Calculations on rhombohedral SrCu2Sn (#166) with SCAN yield a volume of the unit cell (hexagonal axes) of 270.1 Å³ and a number of atoms in the cell of 12. Calculations on rhombohedral Cd2Sn2SeTe3 (#160) with rev-vdW-DF2 yield a unit cell volume (hexagonal axes, 24 atoms) of 712.5 Å³. With r²SCAN+rVV10, we obtain for C15H11ClO4 (P21) a unit-cell volume of 616.9 Å³ and a number of formula units Z of 2. With hybrid DFT (HSE06), we obtain for A15 Nb3Al a cell volume V of 137.7 Å³ and a number of atoms in the cell of 8. With DFT (r2SCAN), we obtain for SnSi7 (I-42m) a unit-cell volume of 346.2 Å³, a number of formula units Z of 2 and a volume per atom of 21.64 Å³. With PBE+D3(BJ), we obtain for trigonal MgCdPI (#156) a conventional cell volume (4 atoms) of 122.0 Å³. Calculations on cubic GeTe (#225) with RPBE yield a cell volume of 223.8 Å³, a number of formula units Z of 4 and a volume per atom of 27.98 Å³. Calculations on Pd9In2Sn (P-3m1) with DFT (r2SCAN) yield a cell volume V of 192.8 Å³ and a number of formula units Z of 1. Calculations on orthorhombic Zr3CoGe2 (#62) with DFT (PBEsol) yield a volume of the unit cell (Z = 4) of 428.1 Å³. With DFT (r2SCAN), we obtain for Ba2GeSiP4 (Fddd) a unit cell volume (64 atoms) of 1658 Å³. With DFT (PBEsol), we obtain for CuHf2Sb3 (P-4m2) a conventional cell volume (6 atoms) of 126.4 Å³. With DFT (PBEsol), we obtain for monoclinic SnSe3 (#11) a conventional cell volume of 211.4 Å³ and a number of formula units Z of 2. With r²SCAN+rVV10, we obtain for Hg2CdZnS4 (Pmm2) a unit cell volume of 190.0 Å³, a number of atoms in the cell of 8 and a volume per atom of 23.75 Å³. With DFT (r2SCAN), we obtain for monoclinic KRbAuBr3I (#6) a conventional cell volume of 265.6 Å³ and a number of formula units Z of 1. With SevenNet-l3i5 (machine-learned potential), we obtain for trigonal Eu2O2Se (#164) a unit cell volume (Z = 1) of 97.14 Å³. Calculations on orthorhombic PdO2 (#58) with DFT (PBE) yield a unit-cell volume of 64.86 Å³, a number of formula units Z of 2 and a volume per atom of 10.81 Å³.